Calculated properties

| Formula | Symmetry | Functional | Electron band mass [m0] |
|---|---|---|---|
| MgZn3Hg2Te6 (magnesium zinc mercury telluride) | C2 | PBEsol | 0.06 |
| Cs3Rb5H8 (cesium rubidium hydride) | R-3m | r2SCAN+rVV10 | 0.51 |
| PrSiBO5 | P31 | r2SCAN | 3.40 |
| NaCuPd2F8 (sodium copper palladium fluoride) | P-1 | r2SCAN | 15.00 |
| Pb4CaTe5 | R-3m | TM | 0.18 |
| La3B2N5 | P21/c | r2SCAN | 1.10 |
| Sr3GeTe4 | Pmn21 | r2SCAN+rVV10 | 0.38 |
| ZnHg3S3Te | Pmn21 | HSE06 | 0.07 |
| CaEu(OH)2Br2 | P3m1 | r2SCAN | 0.38 |
| C26H42N4 | P-1 | r2SCAN+rVV10 | 8.20 |
| delafossite LaCuO2 | R-3m | r2SCAN | 0.79 |
| Rb2NaSrCl5 (rubidium sodium strontium chloride) | Cmc21 | r2SCAN+rVV10 | 0.45 |